## KAs4O6F (C2/m), (001) surface
DD-RSH-CAM, with the vacuum from r²SCAN+rVV10 results
E_vac − E_VBM (DD-RSH-CAM): 6.77 eV
surface DD-RSH-CAM electron affinity: 0.99 eV

## (100) HgBe2F6 surface (C2/c)
DD-RSH-CAM, with the vacuum from r²SCAN+rVV10 results
E_vac − E_VBM (DD-RSH-CAM): 13.93 eV
surface DD-RSH-CAM electron affinity: 4.65 eV